Calculated properties

Ru-Zn-Sn compound Ru2ZnSn in P63/mmc by r2SCAN+rVV10 => volume of the conventional unit cell (8 atoms) 129.3 Å³
Nb-Sn compound Nb4Sn3 in I4/mmm by PET-OMat-S (machine-learned potential) => unit cell volume (Z = 2) 278.8 Å³
B3 AlAs by PBE+D3 => unit-cell volume (Z = 4) 185.0 Å³
Cd4(BH4)Br7 in P3m1 by r2SCAN+rVV10 => unit-cell volume (16 atoms) 347.5 Å³
Cr2SiO5 in P-1 by r²SCAN => volume of the conventional unit cell 319.7 Å³, number of atoms in the cell 32
MnNiAs (manganese nickel arsenide) in Pmm2 by MACE-MPA-0 (machine-learned potential) => cell volume 81.58 Å³, number of atoms in the cell 6
GeSe2 in Fdd2 by PET-MAD-S 1.6+D3(BJ) (machine-learned potential) => unit cell volume (Z = 24) 2093 Å³
Ta-Pt compound TaPt2 in Cmcm by GGA-PBEsol => unit cell volume 190.2 Å³, number of atoms in the cell 12
LiTiO(PO4) in Pnma by r²SCAN => conventional cell volume 341.1 Å³, number of atoms in the cell 32
HfTaSe4 (hafnium tantalum selenide) in P-3m1 by r2SCAN+rVV10+SOC => conventional cell volume 283.3 Å³, number of formula units Z 2, volume per atom 23.61 Å³
Ca2ZnO2Br2 in I4/mmm by r2SCAN+rVV10 => unit cell volume 257.5 Å³, number of formula units Z 2, volume per atom 18.39 Å³
CaMnO3 (calcium manganese oxide) in Pnma by SCAN => unit cell volume (Z = 4) 203.2 Å³, volume per atom 10.16 Å³
BSe in P63mc by r2SCAN+rVV10 => cell volume V 58.75 Å³, number of formula units Z 2, volume per atom 14.69 Å³
Y2InGa2Sb5 (yttrium indium gallium antimonide) in I4mm by GGA-PBEsol => volume of the unit cell (Z = 2) 534.3 Å³
Mg2Cd3S5 in R3m by PET-OMAD-S (machine-learned potential) => unit cell volume (hexagonal axes, 30 atoms) 715.5 Å³
Ti3Mn3InSb (titanium manganese indium antimonide) in Amm2 by PET-OMat-S (machine-learned potential) => conventional cell volume 265.1 Å³, number of atoms in the cell 16, volume per atom 16.57 Å³
La2ScAlO6 (lanthanum scandium aluminum oxide) in R-3 by GGA-PBEsol => cell volume V (hexagonal axes) 357.3 Å³, number of formula units Z 3
Cu2RhCl6 (copper rhodium chloride) in P-1 by r2SCAN+rVV10 => cell volume V 186.0 Å³, number of formula units Z 1
Sc-Ta-Ag compound ScTaAg8 in P4/m by r2SCAN+SOC => unit cell volume 173.6 Å³, number of formula units Z 1, volume per atom 17.36 Å³
MgTiO3 (magnesium titanium oxide) in C2/c by MACE-MPA-0 (machine-learned potential) => unit cell volume 516.7 Å³, number of formula units Z 8
Al2ZnN (aluminum zinc nitride) in Cmcm by GGA-PBEsol => unit-cell volume 191.7 Å³, number of atoms in the cell 16, volume per atom 11.98 Å³
MgCo3Al2 in P4/mmm by DFT-LDA => conventional cell volume (6 atoms) 69.01 Å³
SrNiP in P-6m2 by GGA-PBEsol => volume of the unit cell (3 atoms) 57.92 Å³
HfZrBr6Cl2 in P1 by PBE+D3(BJ) => volume of the unit cell (10 atoms) 311.6 Å³, volume per atom 31.16 Å³
C14H14Br2N4Pb in P2/c by r2SCAN+rVV10 => cell volume V 915.6 Å³, number of formula units Z 2
Rh-Pd-Cu compound RhPd3Cu4 in I4/mmm by MACE-MPA-0 (machine-learned potential) => unit cell volume 219.2 Å³, number of formula units Z 2
Cu2S (copper sulfide) in P-1 by r²SCAN => cell volume V (12 atoms) 194.9 Å³, volume per atom 16.24 Å³
Hg4TeSe3 in P-43m by DFT-LDA => volume of the conventional unit cell 236.4 Å³, number of atoms in the cell 8
RbCu5Au4Ge4 in I4/mcm by GGA-PBEsol => unit cell volume (Z = 4) 926.2 Å³
Li3As (lithium arsenide) in P63/mmc by GGA-PBEsol => volume of the unit cell 127.9 Å³, number of atoms in the cell 8
SrCaTi2O6 in P4/mmm by GGA-PBE => conventional cell volume 119.9 Å³, number of atoms in the cell 10
CdBr2 (cadmium bromide) in R-3m by r2SCAN+rVV10 => volume of the conventional unit cell (hexagonal axes, 18 atoms) 517.3 Å³